MgPt5 in Cmmm, orthorhombic was studied in PET-OMAD-S (machine-learned potential), where its lowest q = 0 optical phonon frequency ν_opt (minus sign if imaginary) equals 92.08 cm-1.
Within PET-OMat-S (machine-learned potential), Co3PdMn4 in Im-3m, cubic (same cell size and shape as Co3NiMn4) is found to have a lowest q = 0 optical phonon frequency ν_opt (minus sign if imaginary) of 113.8 cm-1.
ReAlGe in P4/nmm, tetragonal was studied in PBEsol, where its lowest q = 0 optical phonon frequency ν_opt (minus sign if imaginary) equals 124.5 cm-1.
Within PBEsol, CsH2PO3S in Cm is found to have a lowest q = 0 optical phonon frequency ν_opt (minus sign if imaginary) of 70.71 cm-1.
BeCuGaS3 in Cm, monoclinic (same cell size and shape as BeCuGaSe3) was studied in r²SCAN, where its lowest q = 0 optical phonon frequency ν_opt (minus sign if imaginary) equals 37.13 cm-1.
YSc3O8 in Cm was studied in HSE06, where its lowest q = 0 optical phonon frequency ν_opt (minus sign if imaginary) equals 154.4 cm-1.
BiSbAs2 in R3m, rhombohedral was studied in optPBE-vdW, where its lowest q = 0 optical phonon frequency ν_opt (minus sign if imaginary) equals 37.25 cm-1.
Ir2InPb in P4/mmm was studied in HSE06, where its lowest q = 0 optical phonon frequency ν_opt (minus sign if imaginary) equals 58.52 cm-1.
Within vdW-DF3-opt1, Sr2PtH4 in I4/mmm, tetragonal is found to have a lowest q = 0 optical phonon frequency ν_opt (minus sign if imaginary) of 87.30 cm-1.
Within PBEsol, chalcopyrite lithium indium telluride is found to have a lowest q = 0 optical phonon frequency ν_opt (minus sign if imaginary) of 38.75 cm-1, a ⟨ε_∞⟩ of 7.348 and a direction-averaged n(0) of 2.711.
Within PBEsol, Mo3Rh2Pt in P4/mmm is found to have a lowest q = 0 optical phonon frequency ν_opt (minus sign if imaginary) of 89.46 cm-1, a phonon contribution to the basal-plane electrical resistivity at room temperature of 10.05 uOhm cm, a 300 K lattice-scattering resistivity along c of 14.57 uOhm cm, a λ of 0.388 and an electronic mean free path ℓ at room temperature of 10.59 nm.
Cd3ZnSe3Te in Pm, monoclinic (-2.4% (010) biaxial strain, out-of-plane dimension fixed) was studied in r²SCAN, where its lowest q = 0 optical phonon frequency ν_opt (minus sign if imaginary) equals 30.05 cm-1.
Within r²SCAN, BaCaZnAs2 in Cmc21, orthorhombic is found to have a lowest q = 0 optical phonon frequency ν_opt (minus sign if imaginary) of 63.94 cm-1, an average lattice thermal conductivity at room temperature of 2.127 W/mK and an average κ_L at room temperature (isotopically pure) of 2.140 W/mK.
Co2Ni4In2BC in I4/mmm, tetragonal (same cell size and shape as Ir2Ni4In2BC) was studied in r²SCAN, where its lowest q = 0 optical phonon frequency ν_opt (minus sign if imaginary) equals 78.59 cm-1.
Within PBEsol, Li2Zn3Al in R-3m, rhombohedral is found to have a lowest q = 0 optical phonon frequency ν_opt (minus sign if imaginary) of 66.01 cm-1, a phonon contribution to the basal-plane electrical resistivity at room temperature of 12.16 uOhm cm, a 300 K lattice-scattering resistivity along c of 11.50 uOhm cm, a λ of 0.371 and an electronic mean free path ℓ at room temperature of 11.72 nm.
Within PBEsol, NbZr2 in P6/mmm, hexagonal (same cell size and shape as HfZr2) is found to have a lowest q = 0 optical phonon frequency ν_opt (minus sign if imaginary) of -67.13 cm-1.
Within LDA, cesium hexabromotungstate(V) in R-3m, rhombohedral (+4.5% (0001) biaxial strain, out-of-plane dimension fixed) is found to have a lowest q = 0 optical phonon frequency ν_opt (minus sign if imaginary) of -26.62 cm-1.
Within PET-MAD-S 1.6 (machine-learned potential), Ca2HgNSb in P4/mmm, tetragonal is found to have a lowest q = 0 optical phonon frequency ν_opt (minus sign if imaginary) of 37.76 cm-1.
BeMg3Se2Te2 in Pmm2, orthorhombic was studied in PBEsol, where its lowest q = 0 optical phonon frequency ν_opt (minus sign if imaginary) equals 36.02 cm-1, its ⟨ε_∞⟩ equals 5.713 and its direction-averaged n(0) equals 2.390.
Within PET-OMat-S (machine-learned potential), Ti2TaNi in P4/mmm, tetragonal (same cell size and shape as Ti2MoNi) is found to have a lowest q = 0 optical phonon frequency ν_opt (minus sign if imaginary) of 136.6 cm-1.
Within HSE12, Cs2KCuF6 double perovskite (-2.4% (111) biaxial strain, out-of-plane dimension fixed) is found to have a lowest q = 0 optical phonon frequency ν_opt (minus sign if imaginary) of 68.87 cm-1.
Within r²SCAN, Cu2ZnGeTe4 in I-42m, tetragonal (ε = -4.5% along [110], all other strain components zero) is found to have a lowest q = 0 optical phonon frequency ν_opt (minus sign if imaginary) of 50.75 cm-1.
C2INO in P-1, triclinic was studied in rVV10, where its lowest q = 0 optical phonon frequency ν_opt (minus sign if imaginary) equals 33.97 cm-1.
Fe2PtPd in P4/mmm (+1.6% biaxial strain in the (001) plane) was studied in HSE06, where its lowest q = 0 optical phonon frequency ν_opt (minus sign if imaginary) equals 117.0 cm-1.